According to rMS-RPBEl, Cs₄RuO₄ [C2/m, No. 12] (remark: other calculations of this phase find no net moment) has a total magnetic moment per formula unit of 2.00 μB.